{"formula": "M'-type TmTaO₄", "xc": "r2SCAN meta-GGA", "bulk over shear modulus": 2.04, "longitudinal sound speed [km/s]": 5.20, "transverse sound speed [km/s]": 2.83, "mean sound speed [km/s]": 3.16, "Debye temperature [K]": 413, "minimum lattice thermal conductivity [W/(m K)]": 1.2}
{"formula": "K4Re2OCl10", "sg": "I4/mmm", "xc": "r2SCAN+rVV10", "mean phonon frequency (K) [cm-1]": 97, "mean phonon frequency (Re) [cm-1]": 150, "mean phonon frequency (O) [cm-1]": 518, "mean phonon frequency (Cl) [cm-1]": 181}
{"formula": "(103) tetragonal Sc₄As₂O surface", "sg": "I4/mmm, no. 139", "xc": "r2SCAN+rVV10", "surface energy [J/m²]": 1.28}
{"formula": "triclinic C₃₂H₃₂N₂O₄S₄", "sg": "P-1, no. 2", "xc": "r2SCAN+rVV10", "volume [Å³ per atom]": 9.8}
{"formula": "Hf₃Al₃C₅(0001) with an ytterbium(111) overlayer", "xc": "r2SCAN+rVV10", "work of separation [J/m²]": 2.03, "shortest distance across [Å]": 2.94, "contact potential [eV]": -0.50}
{"formula": "hexagonal Sc₄InN₃", "sg": "P6₃/mmc, no. 194", "xc": "r2SCAN meta-GGA", "percent change of axes for 1 percent of volume (a)": 0.31, "percent change of axes for 1 percent of volume (c)": 0.38}
{"formula": "CsRbMg3SiAs4", "sg": "P2", "case": "+1.5% shear strain between [010] and [100]", "xc": "r2SCAN meta-GGA", "mean distance to the nearest neighbour [Å]": 2.753, "shortest distance from Mg to its first shell of neighbours [Å]": 2.606, "longest distance from Mg to its first shell of neighbours [Å]": 3.061}
{"formula": "rhombohedral MgCd₄Se₂Te₃", "sg": "R3m, no. 160", "xc": "r2SCAN+rVV10", "computed band gap [eV]": 0.77}
{"formula": "orthorhombic LiGaSiO₄", "sg": "Pna2₁, no. 33", "xc": "r2SCAN meta-GGA", "largest longitudinal e [C/m²]": 0.69, "largest longitudinal d [pC/N]": 6.7, "largest shear d [pC/N]": 9.1, "size of hydrostatic d [pC/N]": 1.9, "largest longitudinal g [mV m/N]": 122, "largest thickness coupling k2 [%]": 7.2}
{"formula": "monoclinic C₁₄H₂₀N₂O₂", "sg": "P2₁/c, no. 14", "xc": "r2SCAN+rVV10", "nearest neighbours (C–H) [Å]": 1.08, "nearest neighbours (C–C) [Å]": 1.39, "nearest neighbours (C–N) [Å]": 1.41, "nearest neighbours (C–O) [Å]": 1.42}
{"formula": "Y2RuRh", "sg": "P4/mmm", "xc": "r2SCAN meta-GGA", "bulk modulus [GPa]": 118}
{"formula": "monoclinic Bi₃AsS₂Se₄", "sg": "Cm, no. 8", "xc": "BEEF-vdW", "computed band gap [eV]": 0.72}
{"formula": "La2S6O21", "sg": "P-1", "xc": "r2SCAN meta-GGA", "gap slope with pressure [meV/GPa]": 154, "computed gap slope with log volume [eV]": -5.43, "computed least direct gap slope with log volume [eV]": -5.43, "hydrostatic bulk modulus [GPa]": 35.3}
{"formula": "Pd3Ni4", "sg": "R3m", "xc": "DFT (PBEsol)", "lowest optical phonon at the zone centre (negative if imaginary) [cm⁻¹]": 53.94}
{"formula": "monoclinic PbTi₂O₆", "sg": "C2/m, no. 12", "case": "interstitial oxygen (Oᵢ)", "xc": "r2SCAN with HSE06 band edges", "unpaired electrons (charge +4)": 0.00, "unpaired electrons (charge +3)": 1, "unpaired electrons (charge +2)": 0.00, "unpaired electrons (charge +1)": 1, "unpaired electrons (charge 0)": 0.00}
{"formula": "monoclinic RbCrP₂Se₃S₄", "sg": "C2, no. 5", "xc": "r2SCAN+rVV10", "mean Bader charge (Rb) [e]": 0.85, "mean Bader charge (Cr) [e]": 1.37, "mean Bader charge (P) [e]": 1.14, "mean Bader charge (Se) [e]": -0.41, "mean Bader charge (S) [e]": -0.82}
{"formula": "cubic Pb₂AlNbO₆", "sg": "Fm-3m, no. 225", "xc": "DFT (PBEsol)", "bulk modulus [GPa]": 185}
{"formula": "Ca2Ge3O8", "sg": "C2/m", "xc": "DFT (PBEsol)", "energy of formation [eV per atom]": -2.30}
{"formula": "Ba2Au3Ga", "sg": "Pmm2", "xc": "DFT (PBEsol)", "remark": "without LO-TO splitting", "top optical phonon [cm⁻¹]": 180}
{"formula": "amorphous silica on diamond(111)", "xc": "r2SCAN with HSE06 band edges", "remark": "a learned potential made the glass; this method missed its lab check", "hole barrier [eV]": 2.58, "photoemission threshold [eV]": 3.98}
{"formula": "hafnium nitride (100) with a beryllium oxide (11-20) overlayer", "xc": "r2SCAN+rVV10", "remark": "an idealized interface; this method failed its lab check", "inverse interface capacitance with frozen ions [m²/F]": 2.8, "added equivalent oxide thickness with frozen ions [Å]": 0.9}
{"formula": "rhombohedral LaPt₂Al", "sg": "R-3m, no. 166", "xc": "PET-OMat-S (machine-learned potential)", "lowest optical phonon at the zone centre (negative if imaginary) [cm⁻¹]": 85.06}
{"formula": "monoclinic Cs₃Sr₂UTe₆", "sg": "C2/m, no. 12", "case": "evaluated at temperature T = 300 K", "xc": "r2SCAN+rVV10", "lattice thermal conductivity [W/(m K)]": 1.2, "isotopically pure lattice thermal conductivity [W/(m K)]": 1.2, "lattice thermal conductivity in 100 nm grains [W/(m K)]": 0.91, "lattice thermal diffusivity [mm²/s]": 1.2, "isochoric heat capacity [MJ/(m³ K)]": 0.97, "heat capacity weighted anharmonic linewidth percent of frequency": 1.9}
{"formula": "RaGd2O4", "sg": "Pnma", "xc": "HSE06 hybrid DFT", "computed least direct gap [eV]": 4.78}
{"formula": "triclinic C₁₂H₁₄Cl₄N₂O₂U", "sg": "P-1, no. 2", "xc": "r2SCAN+rVV10", "distance to the next valence band [eV]": 0.17}
{"formula": "orthorhombic Ga₂In₂BN₅", "sg": "Imm2, no. 44", "xc": "DFT (PBEsol)", "lowest optical phonon at the zone centre (negative if imaginary) [cm⁻¹]": -251.9}
{"formula": "ZnMoO4", "sg": "P2/c", "xc": "GW (G0W0@r2SCAN)", "computed least direct gap [eV]": 3.65, "quasiparticle weight at valence top": 0.74, "quasiparticle weight at conduction bottom": 0.77, "computed band gap with spin-orbit coupling [eV]": 3.65, "computed least direct gap with spin-orbit coupling [eV]": 3.65, "measured": "band gap = 3.22 eV (wolframite)"}
{"formula": "Sc3CSe2", "sg": "C2/m", "xc": "r2SCAN meta-GGA", "unscreened plasma energy of free electrons [eV]": 3.33, "least unscreened plasma energy over polarisations [eV]": 2.41, "lowest plasmon [eV]": 1.24, "width of clear window above plasmon [eV]": 0.00, "sunlight absorbed by an opaque piece [%]": 65, "daylight through a 10 nm film [%]": 48}
{"formula": "orthorhombic LaTaO₄", "sg": "Pbca, no. 61", "case": "conduction-band electrons", "xc": "r2SCAN + SOC", "Seebeck coefficient at 600 K (doping 1e+18 per cm³) [μV/K]": -608, "Seebeck coefficient at 600 K (doping 1e+19 per cm³) [μV/K]": -410, "Seebeck coefficient at 600 K (doping 1e+20 per cm³) [μV/K]": -212, "Seebeck coefficient at 600 K (doping 1e+21 per cm³) [μV/K]": -44}
{"formula": "orthorhombic CsTmZnTe₃", "sg": "Cmcm, no. 63", "case": "vacant zinc site (Va(Zn)), growth conditions most conducive to defect formation", "xc": "r2SCAN+rVV10 with HSE06 band edges", "remark": "further charges may be stable", "formation energy with Fermi level at valence band top (charge +2) [eV]": 1.70, "formation energy with Fermi level at valence band top (charge -1) [eV]": 1.48, "formation energy with Fermi level at valence band top (charge -2) [eV]": 2.15}
{"formula": "Al3Te3I", "sg": "Pnma", "case": "at 600 K", "xc": "r2SCAN+rVV10", "lattice thermal conductivity [W/(m K)]": 1.1, "isotopically pure lattice thermal conductivity [W/(m K)]": 1.1, "lattice thermal conductivity in 100 nm grains [W/(m K)]": 0.96, "lattice thermal diffusivity [mm²/s]": 0.91, "isochoric heat capacity [MJ/(m³ K)]": 1.23, "heat capacity weighted anharmonic linewidth percent of frequency": 2.3}
{"formula": "monoclinic NaInGeS₃", "sg": "P2₁/m, no. 11", "xc": "r2SCAN+rVV10 shifted to the HSE06 gap", "refractive index at 589 nm (at 49° from a)": 2.56, "refractive index at 589 nm (at 38° from c)": 2.92, "refractive index at 589 nm (along b)": 3.28}